Calculated properties

Task: estimate the r2SCAN with HSE06 band edges result for a $\mathrm{Ho_{Li}}$ center in monoclinic Li$_{6}$Ho(BO$_{3}$)$_{3}$ (No. 14) (site 4e at 0.43 0.0 0.32, in the growth that favours it most) (remark: further charges may be stable).
Answer: E$_{f}$(q = +2, E$_{F}$ = E$_{VBM}$) -5.47 eV, E$_{f}$(q = 0, E$_{F}$ = E$_{VBM}$) 4.69 eV, E$_{f}$(q = -1, E$_{F}$ = E$_{VBM}$) 10.64 eV and E$_{f}$(q = -2, E$_{F}$ = E$_{VBM}$) 16.50 eV

Q: What does r2SCAN with HSE06 band edges give for a $\mathrm{Ca_{Y}}$ center in rock-salt yttrium(III) nitride (in the growth that favours it most)?
A: The E$_{f}$(q = 0, E$_{F}$ = E$_{VBM}$) is 1.16 eV and the E$_{f}$(q = -1, E$_{F}$ = E$_{VBM}$) is 1.16 eV.

Task: estimate the r2SCAN with HSE06 band edges result for a $\mathrm{S_{N}}$ center in gamma-tritin tetranitride (in equilibrium with the phases into which the crystal would decompose) (remark: further charges may be stable).
Answer: E$_{f}$(q = 0, E$_{F}$ = E$_{VBM}$) 1.50 eV

Q: What does r2SCAN with HSE06 band edges give for Sr vacancy in SrZrO3 (Pnma) (in the growth that favours it most) (remark: further charges may be stable)?
A: The E$_{f}$(q = +2, E$_{F}$ = E$_{VBM}$) is 2.67 eV, the E$_{f}$(q = +1, E$_{F}$ = E$_{VBM}$) is 3.73 eV, the E$_{f}$(q = 0, E$_{F}$ = E$_{VBM}$) is 4.32 eV, the E$_{f}$(q = -1, E$_{F}$ = E$_{VBM}$) is 4.86 eV and the E$_{f}$(q = -2, E$_{F}$ = E$_{VBM}$) is 5.88 eV.

Q: What does r2SCAN with HSE06 band edges give for a $\mathrm{Sr_{Ag}}$ center in 3R-AgScO$_{2}$ (in equilibrium with the phases into which the crystal would decompose) (remark: further charges may be stable)?
A: The E$_{f}$(q = +1, E$_{F}$ = E$_{VBM}$) is 0.51 eV.

Q: What does r2SCAN with HSE06 band edges give for a $\mathrm{Si_{i}}$ center in orthorhombic dibarium silicate (in the growth that favours it most)?
A: The E$_{f}$(q = +4, E$_{F}$ = E$_{VBM}$) is -8.85 eV, the E$_{f}$(q = -1, E$_{F}$ = E$_{VBM}$) is 9.65 eV and the E$_{f}$(q = -2, E$_{F}$ = E$_{VBM}$) is 14.44 eV.

Task: estimate the r2SCAN with HSE06 band edges result for Li vacancy in Li7NbO6 (R3) (site 9b at 0.02 0.73 0.56, in the growth that favours it most) (remark: further charges may be stable; The perfect crystal gains by a distortion that a defect or a carrier set off in another calculation, so it is probably unstable at 0 K, and these numbers are for the undistorted form).
Answer: E$_{f}$(q = 0, E$_{F}$ = E$_{VBM}$) 1.25 eV and E$_{f}$(q = -1, E$_{F}$ = E$_{VBM}$) 2.64 eV

Q: What does r2SCAN with HSE06 band edges give for Ni on Zn's site in Zn3BeS4 (I-42m) (site 2a at 0 0 0, in the growth that favours it most)?
A: The E$_{f}$(q = +1, E$_{F}$ = E$_{VBM}$) is -0.04 eV, the E$_{f}$(q = 0, E$_{F}$ = E$_{VBM}$) is 0.40 eV, the E$_{f}$(q = -1, E$_{F}$ = E$_{VBM}$) is 2.72 eV and the E$_{f}$(q = -2, E$_{F}$ = E$_{VBM}$) is 6.76 eV.

Q: What does r2SCAN with HSE06 band edges give for interstitial Mn in 4H-SiC (P63mc) (in the growth that favours it most) (remark: further charges may be stable)?
A: The E$_{f}$(q = -2, E$_{F}$ = E$_{VBM}$) is 12.02 eV and the E$_{f}$(q = -3, E$_{F}$ = E$_{VBM}$) is 15.68 eV.

Q: What does r2SCAN with HSE06 band edges give for a $\mathrm{N_{O}}$ center in α-aluminum(III) oxide (No. 167) (in the growth that favours it most) (remark: further charges may be stable)?
A: The E$_{f}$(q = +2, E$_{F}$ = E$_{VBM}$) is 0.14 eV, the E$_{f}$(q = +1, E$_{F}$ = E$_{VBM}$) is 1.32 eV, the E$_{f}$(q = 0, E$_{F}$ = E$_{VBM}$) is 2.48 eV and the E$_{f}$(q = -1, E$_{F}$ = E$_{VBM}$) is 5.63 eV.

Q: What does r2SCAN with HSE06 band edges give for a $\mathrm{Dy_{Ca}}$ center in trigonal Ca$_{3}$Cu$_{2}$Zn$_{2}$As$_{4}$ (calcium copper zinc arsenide) (No. 164) (site 1a at 0 0 0, in the growth that favours it most)?
A: The E$_{f}$(q = +1, E$_{F}$ = E$_{VBM}$) is 0.71 eV and the E$_{f}$(q = 0, E$_{F}$ = E$_{VBM}$) is 1.31 eV.

Q: What does r2SCAN+rVV10 with HSE06 band edges give for a $\mathrm{O_{P}}$ center in orthorhombic Sr$_{2}$ZnP$_{2}$ (strontium zinc phosphide) (No. 72) (in the growth that favours it most)?
A: The E$_{f}$(q = +1, E$_{F}$ = E$_{VBM}$) is 1.16 eV.